Simulation summary

With r2SCAN+rVV10, we obtain for ZrCa2Te4 (Pbam, #55) a cell volume (14 atoms) of 450.9 Å³.
Calculations on ThCsS3 (C2/m, #12) with r2SCAN+rVV10 yield a volume of the conventional unit cell of 625.4 Å³ and a number of formula units Z of 4.
Calculations on HgZnAgI5 (P1, #1) with DFT-PBEsol yield a unit cell volume (8 atoms) of 317.3 Å³ and a volume per atom of 39.66 Å³.
With DFT (r2SCAN), we obtain for ScCoLa2O6 (P21/c, #14) a unit cell volume (Z = 2) of 240.0 Å³ and a volume per atom of 12.00 Å³.
Calculations on alpha-tin (Fd-3m, #227) with SevenNet-l3i5 (machine-learned potential) yield a cell volume (8 atoms) of 294.6 Å³ and a volume per atom of 36.82 Å³.
With PET-MAD-S 1.6+D3(BJ) (machine-learned potential), we obtain for Cd4S3Se (Cm, #8) a volume of the conventional unit cell of 412.3 Å³ and a number of formula units Z of 2.
Calculations on tetragonal scheelite bismuth vanadate (I41/a, #88) with AM05 yield a volume of the unit cell (24 atoms) of 303.7 Å³.
Calculations on Sn4InBa (Immm, #71) with DFT (r2SCAN) yield a unit-cell volume of 372.1 Å³ and a number of atoms in the cell of 12.
With DFT-PBEsol, we obtain for Au2Ga2Te3Se (C2) a volume of the unit cell of 449.7 Å³, a number of atoms in the cell of 16 and a volume per atom of 28.11 Å³.
Calculations on Mn3CrLiO8 (P-1, #2) with DFT-PBEsol yield a unit cell volume of 137.6 Å³ and a number of atoms in the cell of 13.
Calculations on chromium(III) chloride (C2/m, #12) with DFT-PBE yield a unit cell volume of 429.3 Å³ and a number of formula units Z of 4.
Calculations on rutile SnO2 (P42/mnm) with SevenNet-0 (machine-learned potential) yield a unit-cell volume of 75.59 Å³, a number of formula units Z of 2 and a volume per atom of 12.60 Å³.
With MACE-MPA-0 (machine-learned potential), we obtain for Mg5CdO6 (R3, #146) a unit cell volume (hexagonal axes, 36 atoms) of 461.1 Å³.
With rev-vdW-DF2, we obtain for GaPSiTe (P3m1, #156) a conventional cell volume (4 atoms) of 99.44 Å³ and a volume per atom of 24.86 Å³.
With r2SCAN+rVV10, we obtain for AgHgCdTe3 (P-1) a unit-cell volume of 360.1 Å³ and a number of atoms in the cell of 12.
With DFT (LDA), we obtain for Bi2CaSO3 (Cm, #8) a volume of the unit cell of 276.5 Å³, a number of formula units Z of 2 and a volume per atom of 19.75 Å³.
Calculations on PtZn2O4 (Cmmm, #65) with DFT-PBEsol yield a volume of the conventional unit cell of 159.1 Å³, a number of atoms in the cell of 14 and a volume per atom of 11.37 Å³.
Calculations on RuNi3Si2 (Pmc21) with PET-OMat-S (machine-learned potential) yield a unit-cell volume of 140.7 Å³ and a number of formula units Z of 2.
With DFT-PBEsol, we obtain for ZnHgS2 (P3m1, #156) a unit cell volume of 88.91 Å³, a number of formula units Z of 1 and a volume per atom of 22.23 Å³.
Calculations on SiO2 (P6322) with PET-OMAD-S (machine-learned potential) yield a unit cell volume of 191.8 Å³ and a number of atoms in the cell of 12.
With DFT-PBEsol, we obtain for SnMn (P213, #198) a cell volume of 131.2 Å³, a number of atoms in the cell of 8 and a volume per atom of 16.40 Å³.
Calculations on InGa5As6 (P3m1, #156) with GFN1-xTB (tight binding) yield a cell volume of 290.4 Å³, a number of formula units Z of 1 and a volume per atom of 24.20 Å³.
Calculations on Pt4S5Te3 (Pm, #6) with rev-vdW-DF2 yield a unit cell volume of 247.6 Å³, a number of formula units Z of 1 and a volume per atom of 20.63 Å³.
Calculations on MgSb2TiS6 (R3, #146) with SevenNet-l3i5 (machine-learned potential) yield a cell volume (hexagonal axes) of 684.3 Å³ and a number of atoms in the cell of 30.
Calculations on AuRbI2 (P63/mmc, #194) with DFT-PBEsol yield a unit cell volume of 475.6 Å³ and a number of formula units Z of 2.
Calculations on LiCs2Sb (Cmcm, #63) with DFT-PBEsol yield a conventional cell volume (Z = 4) of 668.6 Å³.
Calculations on lutetium titanate (C2/m, #12) with DFT-PBEsol yield a cell volume V of 309.0 Å³, a number of formula units Z of 2 and a volume per atom of 14.05 Å³.
Calculations on Sn2CdMgO4 (Pm, #6) with DFT-PBEsol yield a unit-cell volume of 127.9 Å³ and a number of atoms in the cell of 8.
Calculations on Au2K (Imma, #74) with SOGGA yield a volume of the conventional unit cell (Z = 4) of 290.0 Å³ and a volume per atom of 24.17 Å³.
Calculations on BiCdIn (Pnma, #62) with MACE-MPA-0 (machine-learned potential) yield a unit cell volume (Z = 4) of 347.1 Å³.
With DFT-PBEsol, we obtain for half-Heusler ScPdSb (F-43m) a unit cell volume (12 atoms) of 249.0 Å³.
With r2SCAN+D4, we obtain for TeSe4 (Cc) a conventional cell volume of 658.2 Å³, a number of formula units Z of 4 and a volume per atom of 32.91 Å³.